Task: estimate the r²SCAN+SOC result for BaGaMnPd (R3m) (remark: another spin order may be lower).
Answer: magnetic moment 3.99 μB per formula unit

Q: What does r²SCAN+U+rVV10 give for Ba$_{8}$CuMo$_{3}$O$_{24}$Y$_{4}$ (I4/m)?
A: The magnetic moment is 0.00 μB per formula unit.

Q: What does r²SCAN+rVV10 give for GeMnSSe (Pmn2$_{1}$) (remark: another spin order may be lower)?
A: The magnetic moment is 4.98 μB per formula unit.

Q: What does r²SCAN+rVV10 give for Br$_{6}$K$_{2}$Ni (P4/mnc)?
A: The magnetic moment is 0.00 μB per formula unit.

Task: estimate the r²SCAN result for AuK$_{5}$Sn$_{4}$ (I$\bar{4}$).
Answer: magnetic moment 0.00 μB per formula unit

Q: What does r²SCAN+rVV10 give for NbTeI (C2/m)?
A: The magnetic moment is 0.00 μB per formula unit.

Q: What does r²SCAN+D4 give for AcTe3 (Cmcm)?
A: The magnetic moment is 0.00 μB per formula unit.

Q: What does optB86b-vdW give for HoLiO$_{2}$ (I4$_{1}$/amd) (remark: 4f moments left out)?
A: The magnetic moment is 0.00 μB per formula unit.

Q: What does PBE0 give for AlAsO3 (R-3)?
A: The magnetic moment is 0.00 μB per formula unit.

Q: What does HSE give for NaSrHfNbO6 (F-43m)?
A: The magnetic moment is 0.00 μB per formula unit.

Task: estimate the r²SCAN result for Mg$_{3}$Mn$_{2}$N$_{10}$Ti$_{5}$ (P2$_{1}$/m).
Answer: magnetic moment 0.00 μB per formula unit

Q: What does r²SCAN give for As$_{2}$Ba$_{2}$Ni (C2/c)?
A: The magnetic moment is 0.00 μB per formula unit.

Q: What does r²SCAN+rVV10 give for Tl2OsBr4F2 (C2/m)?
A: The magnetic moment is 0.00 μB per formula unit.

Q: What does r²SCAN give for As$_{4}$CuInSi$_{2}$ (I$\bar{4}$2m)?
A: The magnetic moment is 0.00 μB per formula unit.

Task: estimate the r²SCAN result for Co$_{6}$Rh (R$\bar{3}$).
Answer: magnetic moment 12.29 μB per formula unit

Q: What does r²SCAN give for CoNb$_{2}$O$_{7}$Rb (P2/c)?
A: The magnetic moment is 0.00 μB per formula unit.